Simulation summary

Q: What does hybrid DFT (HSE06) give for trigonal Y6FeSi2S14 [P3]?
A: The calculated least direct gap is 2.82 eV.

Task: estimate the HSE06+D3 result for double perovskite Pb2MgTeO6 [Fm-3m].
Answer: calculated least direct gap 4.22 eV, calculated band gap with spin-orbit coupling 3.82 eV, density 8.94 g/cm³ and energy above competing phases -10 meV/atom

Q: What does hybrid DFT (HSE06) give for monoclinic RbTlCdSe3 [C2/c]?
A: The calculated least direct gap is 1.60 eV.

Q: What does hybrid DFT (HSE06) give for KAg2YF6 [R3]?
A: The calculated least direct gap is 4.28 eV, the calculated band gap with spin-orbit coupling is 4.14 eV and the calculated least direct gap with spin-orbit coupling is 4.16 eV.